Computed values

film of ZrB12 on AlN(10-10) by r2SCAN meta-GGA => γ_int 2.50 J/m2